1. tetragonal Al₃CuP₂Se₂ in P4̄m2, C_P: HSE06 (0/-1) acceptor level above the valence band 0.18 eV, (0/-1) acceptor level below the conduction band 1.73 eV
2. orthorhombic GeMg₂Se₄ in Pnma, V_Ge: r2SCAN with HSE06 band edges (remark: further charges may be stable) (-3/-4) transition level above the valence band 2.28 eV